First-principles data

According to PBEsol, Y6Ag3AuIn2 (space group I4mm) has a unit cell volume (24 atoms) of 569.4 Å³.